- Rb2FCl in P4/mmm, No. 123: LDA unit cell volume (4 atoms) 110.4 Å³
- Sc2AlGaO6 in R3, No. 146: PBEsol unit cell volume (hexagonal axes, 30 atoms) 305.5 Å³
- WSi2 in Pnma: PET-OMat-S (machine-learned potential) unit cell volume (12 atoms) 171.9 Å³
- Nb3IrNi3Si5 in R3m, No. 160: MACE-MPA-0 (machine-learned potential) unit cell volume (hexagonal axes) 556.7 Å³, number of atoms in the cell 36
- KPt3(CN)7 in C2, No. 5: r2SCAN unit cell volume 673.2 Å³, number of formula units Z 2, volume per atom 18.70 Å³
- RbCuMnN2 in P-4m2, No. 115: PET-OMat-S (machine-learned potential) unit cell volume 83.17 Å³, number of formula units Z 1
- Al2NP in R3m, No. 160: PBEsol unit cell volume (hexagonal axes) 179.3 Å³, number of atoms in the cell 12
- Ga8C in C2, No. 5: r2SCAN unit cell volume 1976 Å³, number of atoms in the cell 108, volume per atom 18.30 Å³
- Y5GaS9 in P-1, No. 2: r2SCAN+rVV10 unit cell volume 758.4 Å³, number of formula units Z 2
- ZrTiSe4 in I-4m2: PBEsol unit cell volume (12 atoms) 281.4 Å³
- rock-salt burnt lime in Fm-3m, No. 225: r2SCAN unit cell volume (8 atoms) 110.2 Å³, volume per atom 13.78 Å³
- Ti4MoRh3 in P4/mmm, No. 123: PBEsol unit cell volume 117.1 Å³, number of atoms in the cell 8
- wurtzite InN in P63mc: PET-MAD-S 1.6+D3(BJ) (machine-learned potential) unit cell volume (4 atoms) 61.60 Å³, volume per atom 15.40 Å³
- WTi3C4 in R-3m: GFN1-xTB (tight binding) unit cell volume (hexagonal axes, Z = 3) 229.4 Å³
- IrAgIn2 in Pmmm: PBEsol unit cell volume (4 atoms) 71.47 Å³
- AcIr2P in P6_222, No. 180: PBE unit cell volume 238.1 Å³, number of atoms in the cell 12
- Y3Rh2Cu2Zn4 in Immm: r2SCAN unit cell volume (Z = 2) 396.2 Å³, volume per atom 18.01 Å³
- Li6InAuS4 in R-3: PBEsol unit cell volume (hexagonal axes) 648.2 Å³, number of atoms in the cell 36
- chalcopyrite CGSe in I-42d, No. 122: PBEsol+D3(BJ) unit cell volume 340.8 Å³, number of formula units Z 4
- LiCaLaHf3O9 in P3m1, No. 156: PET-MAD-S 1.6 (machine-learned potential) unit cell volume (Z = 1) 207.5 Å³, volume per atom 13.83 Å³
- Ca3LaAlAs4 in Pcca, No. 54: r2SCAN unit cell volume 1889 Å³, number of formula units Z 8
- VCo3 in Pm-3m, No. 221: SevenNet-0 (machine-learned potential) unit cell volume (Z = 1) 43.67 Å³
- Pt3NiSe8 in R-3m, No. 166: rev-vdW-DF2 unit cell volume (hexagonal axes, 36 atoms) 784.2 Å³
- AgLuS2 in P-3m1, No. 164: r2SCAN unit cell volume (4 atoms) 82.68 Å³, volume per atom 20.67 Å³